Calculated properties

Within LDA, NbAgCo3Ni (R3m) (remark: doubtful) is found to have a unit cell volume (hexagonal axes, Z = 3) of 212.4 Å³ and a volume per atom of 11.80 Å³.
Pa2RhC2 (I4/mmm) was studied in r2SCAN, where its unit cell volume (10 atoms) equals 158.3 Å³.
WCs3O8 (I-42m) was studied in PET-OMat-S (machine-learned potential), where its unit cell volume (Z = 2) equals 478.0 Å³.
Within PBEsol, Mn2TiB6 (R-3m) is found to have a unit cell volume (hexagonal axes) of 207.9 Å³ and a number of atoms in the cell of 27.
ZnGeO3 (Amm2) was studied in HSE06, where its unit cell volume (Z = 2) equals 143.8 Å³.
Bi2U3N2 (I4/mmm) was studied in PBE, where its unit cell volume (14 atoms) equals 305.8 Å³ and its volume per atom equals 21.84 Å³.
Within r²SCAN+rVV10, AuRb2Sb (Cmcm) is found to have a unit cell volume (16 atoms) of 584.8 Å³ and a volume per atom of 36.55 Å³.
Within r2SCAN, PbMg31Zn8O40 (I4/m) is found to have a unit cell volume (160 atoms) of 1539 Å³.